## B4 ZnO, nitrogen–gallium complex (N_O–Ga_Zn)
HSE06 hybrid DFT results
pairing energy for EF = Ev + Eg/2 (positive = bound): 0.85 eV
pairing energy for n-type limit, EF = Ec (positive = bound): 0.98 eV
pairing energy for neutral defects (positive = bound): 2.12 eV

## ZnBeS2 (space group Pna2_1, #33)
r2SCAN meta-GGA results
frequency of the highest polar LO mode: 605 cm^-1

## cubic RbCaF3 (100)/GaSe (0001) [P6_3/mmc] stack
r²SCAN+rVV10 with HSE06 band edges results
VBO (film − the substrate): -2.92 eV
CBO (film − the substrate): 4.00 eV

## PtPd2Ga (space group Fmmm, #69)
DFT (PBEsol) results
density of states within about 0.4 eV of the Fermi energy: 0.603 states/eV per atom

## tetragonal PbTiO3 (space group P4mm, #99), free carriers (electrons)
HSE06 + SOC results
thermopower S with 1e+18 carriers/cm³ at 900 K: -704 μV K⁻¹
thermopower S with 1e+19 carriers/cm³ at 900 K: -506 μV K⁻¹
thermopower S with 1e+20 carriers/cm³ at 900 K: -308 μV K⁻¹
thermopower S with 1e+21 carriers/cm³ at 900 K: -118 μV K⁻¹

## NbWMo2B4 (space group Amm2, #38), (001) surface plane, 2 B termination above NbW
r2SCAN meta-GGA results
WF: 4.5 eV

## Tl4Sb2S5 (space group Cm, #8)
r²SCAN+rVV10 results
energy above the convex hull: 43 meV/atom
cohesive energy: 3.14 eV atom⁻¹
calculated density: 6.53 g/cm3
heat of formation with spin-orbit effects included: -0.326 eV atom⁻¹

## Li2CeP2 (space group P-3m1, #164), calculated at 300 K
r2SCAN meta-GGA results
frequency at 50% cumulative lattice thermal conductivity: 57 cm^-1
frequency at 90% cumulative lattice thermal conductivity: 186 cm^-1

## Co2GaSn (space group Fm-3m, #225), (211) surface plane
r2SCAN meta-GGA results
surface formation energy: 1.3 J m⁻²

## TiNiIrPt (space group Pmmm, #47)
r2SCAN meta-GGA results
reflectivity at 450 nm: 66 %
reflectivity at 550 nm: 66 %
reflectivity at 633 nm: 63 %
reflectivity at 650 nm: 63 %

## FeB2 (space group Pnma, #62)
r2SCAN meta-GGA results
electron–LO-phonon coupling constant αe: 0.182
Eb (electron polaron): 14 meV
conduction-band polaron mass: 1.0 mₑ
hole polaron coupling constant (Froehlich alpha): 0.171
binding energy of the hole polaron: 13 meV
effective mass of the hole polaron: 0.91 mₑ

## LaCoPdP2 (space group P4/nmm)
HSE06 hybrid DFT results
calculated electronic band gap: 0.0 eV

## ZrCu (space group Cm, #8)
r2SCAN meta-GGA results
Zr 4d projected DOS at the Fermi level (states/eV per Zr atom): 1.31
Cu 3d projected DOS at the Fermi level (states/eV per Cu atom): 0.16

## AgMg (110) on FeB-structured TiB (101)
r²SCAN+rVV10 results
ideal work of separation (W_sep): 2.79 J m⁻²
work of adhesion (limited to the metal's work of cohesion): 2.18 J m⁻²
contact angle (CA): 0 degrees
metal–substrate distance: 1.65 angstrom

## Pb4S3Se (space group Pmmm, #47)
rVV10 results
calculated widest gap in the density of states around EF: 0.363 eV
calculated energy gap between occupied and unoccupied states: 0.363 eV

## Hf3Zr3W4N6S8Br4F2 (space group P3, #143), substitutional phosphorus impurity at the sulfur site (P_S)
r²SCAN+rVV10, against HSE06's band edges results
acceptor charge transition level referenced to the VBM: 0.28 eV
deepest defect level measured from the nearest band edge: 0.28 eV
acceptor-related emission peak energy: 1.52 eV
classical capture barrier: 4.77 eV